First-principles data

When a (0001)-oriented surface of NiGeF6 [R-3] is calculated with r2SCAN+U, the surface energy γ is 0.68 J m⁻².
We ran PET-OMAD-S (machine-learned potential) on double perovskite Sr2AlNbO6 and found that its volume is 11.7 Å^3/atom.
We ran r2SCAN with HSE06 band edges on Si on Al's site in YAlF6 [Fm-3m] and found that its N_unpaired (q = +1) is 0.00, its N_unpaired (q = 0) is 1 and its N_unpaired (q = -1) is 0.00.
When ZnAuSCl [Pmc2_1] is calculated with HSEsol, the volume is 24.4 Å^3/atom.
When YSc2RhIn3Ge2 [Amm2] is calculated with r²SCAN, the Vzz(Rh) is 3.02 ×10²¹ V/m², the (Vxx − Vyy)/Vzz at the Rh site is 0.42, the Vzz(Ge) is -7.89 ×10²¹ V/m², the (Vxx − Vyy)/Vzz at the Ge site is 0.29, the absolute value of the nuclear quadrupole coupling constant of germanium is 37.4 MHz and the highest ν_NQR(Ge) is 6.19 MHz.
We ran r²SCAN on a complex of H at an interstitial site and a N-on-Te substitution (H_i–N_Te) in ZnTe [F-43m] (remark: the host may rearrange around N_Te–H_i(-2)) and found that its metastable (−/2−) level relative to the valence band maximum is 1.38 eV.
When a complex of a vacancy on the As sublattice and a Sn-on-Ga substitution (VAs–SnGa) in zinc-blende GaAs [F-43m] is calculated with HSE (remark: Sn_Ga–v_As(-1) can rearrange into a lower defect; Sn_Ga–v_As can rearrange into a lower defect), the total magnetisation (charge state -1) is 1 μ_B.
When InGa2N3 [Cmc2_1] (start: r²SCAN) is calculated with G₀W₀@r2SCAN, the minimum direct G0W0 band gap (r2SCAN starting point) is 2.28 eV and the offset of the smallest direct gap above the band gap in G0W0 starting from r2SCAN is 0.00 eV.
We ran r²SCAN on La3IrPd2Sn3 [P-62m] and found that its formation energy from the elements is -0.97 eV/atom.
We ran r2SCAN+U on FeTiV4O12 [C2] and found that its shear modulus is 34.2 GPa, its E is 84.7 GPa, its Poisson ratio is 0.24, its density is 3.38 g/cc, its bulk modulus −V(∂P/∂V) is 50.0 GPa and its universal elastic anisotropy (AU) is 0.97.
We ran r2SCAN+rVV10 on amorphous TaAlOx (Ta:Al = 58:42) (remark: a learned potential made the glass) and found that its density is 6.154 g/cc, its E is 98.473 GPa, its average cation CN is 5.177, its bond length averaged over all bonds is 1.903 angstrom and its formation energy is -3.076 eV/atom.
We ran r²SCAN on a (001)-oriented surface of Ba2Cu3AuSb4 [P-4m2] (terminated by Ba over Sb and, on the other side, terminated by Cu over 2 Sb) and found that its average surface energy is 0.69 J m⁻² and its mean surface stress (fxx + fyy)/2 (tension positive) is 0.2 N/m.